Computed values

rhombohedral CsNa2LaI6 (R3)
functional: DFT (PBEsol)
lowest optical phonon at the zone centre (negative if imaginary): 24.71 cm⁻¹
mean electronic relative permittivity: 3.576
long-wavelength refractive index (mean over directions): 1.891
birefringence (extraordinary less ordinary index): 0.004

cadmium germanium phosphide chalcopyrite, -1% biaxial strain in the (001) plane
functional: DFT (r2SCAN)
lowest optical phonon at the zone centre (negative if imaginary): 64.16 cm⁻¹

tetragonal AgCuIn2Se4 (I-4), at 4 GPa
functional: DFT (PBEsol)
lowest optical phonon at the zone centre (negative if imaginary): 25.88 cm⁻¹

monoclinic Mg5NbO6 (C2/m)
functional: PET-OMat-S (machine-learned potential)
lowest optical phonon at the zone centre (negative if imaginary): 194.8 cm⁻¹